First-principles data

formula & space group & system & method & remark & incompressibility [GPa] \\
\hline
Ag24In7Si & Pm-3m, cubic & - & DFT (r2SCAN) & - & 92 \\
SmMn2Ge2 & I4/mmm, tetragonal & - & DFT (r2SCAN) & - & 84 \\
HfFeC & P-62m & - & DFT (r2SCAN) & - & 226 \\
CaAgSeCl & R-3m & - & optB88-vdW & doubtful: it relaxed to a cell whose proportions differ from the given one's by over 8% & 44 \\
half-Heusler HfCoSb & - & - & DFT (PBE) & - & 141 \\
Sc4SnTe4 & C2/m, monoclinic & - & PET-OMAD-S (machine-learned potential) & - & 45 \\
Y4ThN5 & I4/m, tetragonal & - & DFT (r2SCAN) & - & 172 \\
K2LiIrCl6 & I4/m, tetragonal & - & hybrid DFT (HSE06) & - & 25 \\
Zr3TaC4 & Pm-3m & - & DFT (r2SCAN) & - & 257 \\
MgGaAlTe4 & I-4 & - & DFT (r2SCAN) & - & 30 \\
Y6PdSe5 & C2/m, monoclinic & - & DFT (r2SCAN) & - & 72 \\
Hf2Ta4W7 & R-3m & - & BEEF-vdW & - & 229 \\
Ba2CrNbO6 & Fm-3m, cubic & - & r²SCAN+U & - & 170 \\
NiPtGe4 & P2/m & 1 + 1 superlattice & SevenNet-0 (machine-learned potential) & - & 109 \\
VWO4 & Pna2_1, orthorhombic & - & r²SCAN+U & - & 234 \\
chalcopyrite CuBSe2 & I-42d & - & DFT (PBEsol) & - & 102 \\
YMg2Pd4In & R-3m, rhombohedral & - & DFT (r2SCAN) & - & 107 \\
La3BiS2 & P-3m1, trigonal & - & r²SCAN+rVV10 & - & 73 \\
Cr6FeNi5 & Immm, orthorhombic & - & MEAM (force field) & - & 198 \\
La3AuCu2 & P4/mmm & - & hybrid DFT (HSE06) & - & 56 \\
ScSiS & P3m1, trigonal & - & DFT (PBEsol) & - & 102 \\
Pd2Au5Zn & Pbam, orthorhombic & - & DFT (r2SCAN) & - & 158 \\
In7AlP8 & Amm2, orthorhombic & - & PET-MAD-S 1.6 (machine-learned potential) & - & 66 \\
Sn4GeSSe9 & Cm, monoclinic & - & PET-MAD-S 1.6+D3(BJ) (machine-learned potential) & - & 37 \\